Simulation summary

formula  space group  functional  result
CaBi2ZrO6  R3  r²SCAN  O 2p electron count per atom (filled states) 5.0; band center ε_2p − E_VBM of occupied O states -2.17 eV
ordered LiHf0.5Zr0.5ON  P4/mmm  r²SCAN  N 2p electron count per atom (filled states) 4.3; band center ε_2p − E_VBM of occupied N states -2.21 eV
MnAu6Sn  P4/mmm  r²SCAN  Sn 5p electron count per atom (filled states) 2.9; band center ε_5p − EF of occupied Sn states -3.96 eV
K2VPN4  I-4  r²SCAN  K 3p electron count per atom (filled states) 6.0; band center ε_3p − E_VBM of occupied K states -13.95 eV; V 3d electron count per atom (filled states) 3.3; band center ε_3d − E_VBM of occupied V states -3.91 eV; P 3p electron count per atom (filled states) 1.1; band center ε_3p − E_VBM of occupied P states -5.79 eV
TaNbGe  Pnma  r²SCAN  Ta 5d electron count per atom (filled states) 4.1; band center ε_5d − EF of occupied Ta states -2.58 eV; Nb 4d electron count per atom (filled states) 4.3; band center ε_4d − EF of occupied Nb states -2.48 eV; Ge 4s electron count per atom (filled states) 1.2; band center ε_4s − EF of occupied Ge states -9.98 eV
Ta2Pd3S8  Pbam  r²SCAN  Pd 4d electron count per atom (filled states) 8.8; band center ε_4d − E_VBM of occupied Pd states -3.11 eV; Ta 5d electron count per atom (filled states) 3.7; S 3p electron count per atom (filled states) 4.4; band center ε_3p − E_VBM of occupied S states -2.96 eV
SnB2O3F2  P31m  r²SCAN  O 2p electron count per atom (filled states) 4.9; band center ε_2p − E_VBM of occupied O states -4.21 eV; F 2p electron count per atom (filled states) 5.5; band center ε_2p − E_VBM of occupied F states -4.59 eV
Rb2CuPu3O12  P-1  r2SCAN+U  Rb 4p electron count per atom (filled states) 6.0; band center ε_4p − E_VBM of occupied Rb states -9.92 eV; Cu 3d electron count per atom (filled states) 9.1; band center ε_3d − E_VBM of occupied Cu states -2.32 eV; Pu 6d electron count per atom (filled states) 1.6; band center ε_6d − E_VBM of occupied Pu states -3.94 eV
AgAl2  P4/nmm  r²SCAN  Ag 4d electron count per atom (filled states) 9.8; band center ε_4d − EF of occupied Ag states -5.52 eV; Al 3p electron count per atom (filled states) 2.2; band center ε_3p − EF of occupied Al states -4.39 eV
KHoMo2O8  Pbcn  r²SCAN  O 2p electron count per atom (filled states) 4.8; band center ε_2p − E_VBM of occupied O states -2.05 eV
La2Ir2Si2B  C2/m  r²SCAN  La 5d electron count per atom (filled states) 2.2; band center ε_5d − EF of occupied La states -2.71 eV; La 4f electron count per atom (filled states) 0.2; band center ε_4f − EF of occupied La states -2.08 eV; Ir 5d electron count per atom (filled states) 7.9; band center ε_5d − EF of occupied Ir states -3.86 eV
Ca2CuFeO3Se  P4/nmm  r²SCAN  Cu 3d electron count per atom (filled states) 9.8; band center ε_3d − E_VBM of occupied Cu states -2.14 eV; Fe 3d electron count per atom (filled states) 5.9; band center ε_3d − E_VBM of occupied Fe states -5.16 eV; O 2p electron count per atom (filled states) 5.3; band center ε_2p − E_VBM of occupied O states -4.32 eV
KBiHgSe3  P21/m  r2SCAN+rVV10  K 3p electron count per atom (filled states) 6.0; band center ε_3p − E_VBM of occupied K states -13.32 eV; Bi 6s electron count per atom (filled states) 2.0; band center ε_6s − E_VBM of occupied Bi states -9.88 eV; Bi 6p electron count per atom (filled states) 2.3; Hg 5d electron count per atom (filled states) 10
TiMn2 Laves phase  -  r²SCAN  Ti 3d electron count per atom (filled states) 2.9; band center ε_3d − EF of occupied Ti states -1.46 eV; Mn 3d electron count per atom (filled states) 5.7; band center ε_3d − EF of occupied Mn states -2.71 eV
La4FeGa3O12  P-1  r2SCAN+U  Ga 4s electron count per atom (filled states) 0.5; band center ε_4s − E_VBM of occupied Ga states -6.18 eV; Ga 4p electron count per atom (filled states) 0.7; band center ε_4p − E_VBM of occupied Ga states -3.89 eV; O 2p electron count per atom (filled states) 4.9; band center ε_2p − E_VBM of occupied O states -2.26 eV
CeU2S5  Pna21  r²SCAN  S 3p electron count per atom (filled states) 4.5; band center ε_3p − E_VBM of occupied S states -3.52 eV